Computed values

LiF(100) (Fm-3m)/Ba3As2O8(01-15) (R-3m) interface by r2SCAN+rVV10 -> ideal work of separation (W_sep) 0.613 J/m2, shortest nearest-neighbour distance across the interface 1.96 Å, interface dipole potential -0.629 eV
W(100) (Pm-3n)/TiTc(100) (Pm-3m) interface by r2SCAN+rVV10 -> ideal work of separation (W_sep) 5.95 J/m2, shortest nearest-neighbour distance across the interface 2.52 Å, contact potential across the interface 0.964 eV
Ni2B(101) (I4/mcm)/Si(110) (Fd-3m) interface by r2SCAN+rVV10 (remark: this method failed a lab check: work of separation) -> ideal work of separation (W_sep) 3.79 J/m2
BiAlO3(11-20) (R3c)/LaGaO3(001) (Pnma) interface by r2SCAN+rVV10 -> ideal work of separation (W_sep) 3.04 J/m2, shortest nearest-neighbour distance across the interface 1.86 Å, interface dipole potential 0.487 eV
WC(11-20) (P-6m2)/TaO2(101) (P42/mnm) interface, fit 3 by r2SCAN+rVV10 -> ideal work of separation (W_sep) 4.06 J/m2, shortest nearest-neighbour distance across the interface 2.03 Å, contact potential across the interface 1.33 eV
MoO3(100) (Pnma)/TiO2(110) (P42/mnm) interface by r2SCAN+rVV10 -> ideal work of separation (W_sep) 0.20 J/m2, shortest nearest-neighbour distance across the interface 2.59 Å, interface dipole potential 0.03 eV
Fm-3m RbF(100) on Ibam SiS2(010) by r2SCAN+rVV10 -> ideal work of separation (W_sep) 0.163 J/m2, shortest nearest-neighbour distance across the interface 3.55 Å, interface dipole potential -0.394 eV
C2/m TaAs2(20-1) on F-43m BeTe(110) by r2SCAN+rVV10 (remark: this method failed a lab check: work of separation) -> ideal work of separation (W_sep) 0.592 J/m2
WN(10-12) (P-6m2)/Ge(100) (Fd-3m) interface by r2SCAN+rVV10 (remark: this method failed a lab check: work of separation) -> ideal work of separation (W_sep) 2.70 J/m2
PtIn2(110) (Fm-3m)/AlP(110) (F-43m) interface by r2SCAN+rVV10 (remark: this method failed a lab check: work of separation) -> ideal work of separation (W_sep) 1.21 J/m2
Rb2Te(110) (Fm-3m)/BaSnO3(100) (Pm-3m) interface, fit 2 by r2SCAN+rVV10 -> ideal work of separation (W_sep) 0.875 J/m2, shortest nearest-neighbour distance across the interface 2.80 Å, interface dipole potential -0.862 eV
Li2PdO2(001) (Immm)/GeS(100) (Pnma) interface by r2SCAN+rVV10 -> ideal work of separation (W_sep) 0.49 J/m2, shortest nearest-neighbour distance across the interface 2.26 Å, interface dipole potential -1.10 eV
Cu(111) (Fm-3m)/Li2AgSb(110) (F-43m) interface by r2SCAN+rVV10 (remark: this method failed a lab check: work of separation) -> ideal work of separation (W_sep) 1.79 J/m2
CoAl(110) (Pm-3m)/Al2O3(100) (C2/m) interface by r2SCAN+rVV10 (remark: this method failed a lab check: work of separation) -> ideal work of separation (W_sep) 0.487 J/m2
P42/nmc HfO2(001) on Fm-3m K2PtCl6(100) by r2SCAN+rVV10 -> ideal work of separation (W_sep) 0.416 J/m2, shortest nearest-neighbour distance across the interface 2.68 Å, interface dipole potential 0.974 eV
MoO2(010) (P21/c)/Ni3S2(10-11) (R32) interface by r2SCAN+rVV10 -> ideal work of separation (W_sep) 0.66 J/m2, shortest nearest-neighbour distance across the interface 1.92 Å, contact potential across the interface 1.45 eV
WSi2(110) (I4/mmm)/SnSe2(0001) (P-3m1) interface by r2SCAN+rVV10 (remark: this method failed a lab check: work of separation) -> ideal work of separation (W_sep) 1.23 J/m2
RuAl(111) (Pm-3m)/NiTiO3(0001) (R-3) interface by r2SCAN+rVV10 (remark: this method failed a lab check: work of separation) -> ideal work of separation (W_sep) 2.28 J/m2
In(101) on Ta2C(0001) (anti-CdI2 structure) by r2SCAN+rVV10 -> separation work 3.21 J/m2, min(W_sep, 2γ_metal) 1.03 J/m2, wetting angle 0 degrees, interfacial spacing d 2.41 Å
In(001) (I4/mmm)/TaRu(101) (P4/mmm) interface by r2SCAN+rVV10 -> ideal work of separation (W_sep) 2.39 J/m2, shortest nearest-neighbour distance across the interface 2.83 Å, contact potential across the interface -0.652 eV
BaHCl(001) (P4/nmm)/In4Te3(010) (Pnnm) interface by r2SCAN+rVV10 -> ideal work of separation (W_sep) 0.216 J/m2, shortest nearest-neighbour distance across the interface 3.42 Å, interface dipole potential 0.106 eV
LiBr(110) (Fm-3m)/Si(110) (Fd-3m) interface, fit 3 by r2SCAN+rVV10 -> ideal work of separation (W_sep) 0.752 J/m2, shortest nearest-neighbour distance across the interface 2.55 Å, interface dipole potential -1.34 eV
Im-3m Li(110) on Pm-3m PdCu3(110) by r2SCAN+rVV10 -> ideal work of separation (W_sep) 2.47 J/m2, shortest nearest-neighbour distance across the interface 2.40 Å, contact potential across the interface -1.11 eV
MgCl2(0001) (P-3m1)/LiRhO2(0001) (R-3m) interface by r2SCAN+rVV10 -> ideal work of separation (W_sep) 0.274 J/m2, shortest nearest-neighbour distance across the interface 2.49 Å, interface dipole potential 0.00222 eV